ZrGe2O6 (P-31m) was studied in r²SCAN, where its shear modulus equals 126 GPa, its Young's modulus equals 321 GPa, its Poisson ratio equals 0.27, its density equals 5.87 g/cm³, its hydrostatic bulk modulus equals 234 GPa and its universal anisotropy index equals 0.45.
Within a dielectric-dependent hybrid with spin–orbit coupling, β-AlGaO3/β-Al0.75Ga1.25O3 on β-Al0.5Ga1.5O3(010) (remark: this method failed a lab check: barrier for holes) is found to have a hole barrier from the first layer into the second of -0.0242 eV.
Within r2SCAN with spin–orbit coupling, BiSc2SbO8 (Cmmm) is found to have a valence spin splitting of 0.00 meV, a valence spin splitting coefficient α of 0.00 eV Å, a conduction spin splitting of 0.00 meV and a conduction spin splitting coefficient α of 0.00 eV Å.
Within r2SCAN with spin–orbit coupling, electrons in Bi2Hg3S2Cl8 (C2/m) is found to have a Seebeck coefficient at 600 K (doping 1e+18 per cm³) of -694 μV/K, a Seebeck coefficient at 600 K (doping 1e+19 per cm³) of -496 μV/K, a Seebeck coefficient at 600 K (doping 1e+20 per cm³) of -298 μV/K and a Seebeck coefficient at 600 K (doping 1e+21 per cm³) of -97 μV/K.
Electrons in GaSnF4 (C2/m) was studied in r2SCAN with spin–orbit coupling, where its Seebeck coefficient at 600 K (doping 1e+18 per cm³) equals -661 μV/K, its Seebeck coefficient at 600 K (doping 1e+19 per cm³) equals -463 μV/K, its Seebeck coefficient at 600 K (doping 1e+20 per cm³) equals -271 μV/K and its Seebeck coefficient at 600 K (doping 1e+21 per cm³) equals -106 μV/K.
Within GGA-PBEsol, PbBi2HfO6 (R3) is found to have a volume of 15.6 Å³ per atom.
Within r²SCAN, Hf2ZrNiPd3As4 (Pm) is found to have a plasma frequency of 1.06 eV, a rms Fermi velocity of 3.00 ×10⁵ m/s, a resistivity times mean free path of 138 ×10⁻¹⁶ Ω m², a lowest plasma frequency of 0.84 eV, a highest plasma frequency of 1.17 eV and a resistivity times mean free path along best axis of 101 ×10⁻¹⁶ Ω m².
Ra2LaCu2TaO8 (P4/mmm) was studied in r²SCAN, where its volume equals 14.1 Å³ per atom.
MgHfZn17 (R3m) was studied in r²SCAN, where its interband ε2 (0.5 eV) equals 98, its interband ε2 (0.75 eV) equals 93, its interband ε2 (1 eV) equals 67, its interband ε2 (1.25 eV) equals 49, its interband ε2 (1.5 eV) equals 39 and its interband ε2 (2 eV) equals 37.
ZnAl2(SeO3)4 (Pc) was studied in r²SCAN, where its electrons per atom (filled shells, O 2p) equals 5.0 and its band centre from the valence band top (filled shells, O 2p) equals -3.07 eV.
When GeS (Pnma) is measured, the cohesive energy is 715 kJ/mol (heats of formation). When GeS (amorphous) is measured, the density is 3.31 g/cm³ (freshly precipitated powder). Within r2SCAN+rVV10, GeS (P63mc) is found to have an energy above hull of 85 meV/atom, a cohesive energy of 3.78 eV/atom and a density of 3.70 g/cm³.
Within r²SCAN, DyCu2Ge2 (I4/mmm) is found to have a quadrupole coupling size (Ge) of 26.6 MHz and a highest NQR line (Ge) of 4.43 MHz.
Si-site C in amorphous silicon-oxygen (33.3 at.% Si and 66.7 at.% O) was studied in HSE (remark: this method missed its lab check; a learned potential made the glass; HSE06 spreads holes too much in silica), where its standard deviation over sites of the vertical level above valence band (charge +1 to 0) equals 0.15 eV, its standard deviation over sites of the vertical level above valence band (charge -1 to 0) equals 0.53 eV and its standard deviation over sites of the vertical level above valence band (charge -2 to -1) equals 1.02 eV.
Hf2GeSi (Amm2) was studied in r²SCAN, where its mean interband ε2 from 800 to 2500 nm equals 39.
Within HSE, Co2WSi3 (P-4m2) is found to have an elastic Debye temperature of 531.7 K.
a film of ZrTe2(0001) on InSe(0001) [P63/mmc] was studied in r2SCAN+rVV10, where its shortest distance across equals 3.85 Å and its interface dipole equals -0.05 eV.
Within r2SCAN+rVV10, BaLaCuSe3 (Pnma) is found to have a highest phonon frequency of 216 cm-1, a highest longitudinal phonon frequency at gamma of 216 cm-1, a mean phonon frequency of 118 cm-1, a Debye temperature of the mean phonon frequency of 226 K, a widest phonon gap of 0 cm-1 and a zero point energy of 21.9 meV/atom.
Ca4AsI5 (C2/m) was studied in r2SCAN+rVV10 shifted to the HSE06 gap, where its refractive index at long wavelengths equals 2.12, its electronic permittivity equals 4.48, its refractive index at 589 nm equals 2.23, its birefringence at long wavelengths equals 0.016, its birefringence at 589 nm equals 0.035 and its Abbe number equals 11.
Within r²SCAN, CaH2P4O12 (P21/c) (at 300 K) is found to have a median free path (heat carriers) of 14 nm and a median speed (heat carriers) of 2.4 km/s.
La2ScSb2 (P4/mbm) was studied in r2SCAN+rVV10, where its nearest neighbours (Sc–Sb) equals 3.09 Å and its nearest neighbours (La–Sb) equals 3.15 Å.
Mg on Al's site in Al4Sb3As (P-43m) (in the growth that favours it most) was studied in r2SCAN+rVV10 with HSE06 band edges, where its formation energy with Fermi level in mid gap equals 0.42 eV.
Rb2Zn3O4 (C2/c) (at 300 K) was studied in r²SCAN, where its frequency below which heat is carried in 100 nm grains (50%) equals 52 cm-1 and its frequency below which heat is carried in 100 nm grains (90%) equals 199 cm-1.
Within HSE, Mo3WO12 (Cm) (+3% biaxial strain in the (001) plane) is found to have a theoretical band gap of 3.44 eV.
Within r2SCAN with spin–orbit coupling, CaPb2UO6 (P21/c) is found to have a undoped Seebeck coefficient (900 K) of 957 μV/K.